{"formula": "Sr2IrAuC", "sg": "P4/mmm, No. 123", "xc": "r²SCAN", "density of states at the Fermi level [per eV per atom]": 0.33}
{"formula": "Ca2Rh2In", "sg": "Immm, No. 71", "xc": "r²SCAN", "density of states at the Fermi level [per eV per atom]": 0.34}
{"formula": "MgRhPtAl", "sg": "F-43m", "xc": "r²SCAN", "density of states at the Fermi level [per eV per atom]": 0.43}
{"formula": "Sc2ZrRu3", "sg": "P4/mmm, No. 123", "xc": "r²SCAN", "density of states at the Fermi level [per eV per atom]": 0.48}
{"formula": "W3Pt2N", "sg": "P4132, No. 213", "xc": "r²SCAN", "density of states at the Fermi level [per eV per atom]": 0.22}
{"formula": "Zr4PtCu3", "sg": "Pmm2, No. 25", "xc": "r²SCAN", "density of states at the Fermi level [per eV per atom]": 0.73}
{"formula": "PdV2Te6", "sg": "C2/m, No. 12", "xc": "r²SCAN+rVV10", "density of states at the Fermi level [per eV per atom]": 0.63}
{"formula": "Pd6AuZn", "sg": "P4/mmm, No. 123", "xc": "r²SCAN", "density of states at the Fermi level [per eV per atom]": 1.03}
{"formula": "BaPd2Zn9", "sg": "I41/amd", "xc": "r²SCAN", "density of states at the Fermi level [per eV per atom]": 0.52}
{"formula": "TlPdTe", "sg": "C2/m, No. 12", "xc": "r²SCAN+rVV10", "density of states at the Fermi level [per eV per atom]": 0.27}
{"formula": "HfZrCS", "sg": "P63mc, No. 186", "xc": "r²SCAN", "density of states at the Fermi level [per eV per atom]": 0.16}
{"formula": "Y2Sc3Si4", "sg": "Pnma, No. 62", "xc": "r²SCAN", "density of states at the Fermi level [per eV per atom]": 0.79}
{"formula": "Mg5IrAg", "sg": "P4/mmm, No. 123", "xc": "r²SCAN", "density of states at the Fermi level [per eV per atom]": 0.34}
{"formula": "Sc6AlTe2", "sg": "P-62m, No. 189", "xc": "r²SCAN", "density of states at the Fermi level [per eV per atom]": 0.75}
{"formula": "MnTaTe5", "sg": "Cmcm, No. 63", "xc": "r²SCAN+rVV10", "density of states at the Fermi level [per eV per atom]": 0.20}
{"formula": "MoCrB", "sg": "Pnma, No. 62", "xc": "r²SCAN", "density of states at the Fermi level [per eV per atom]": 0.62}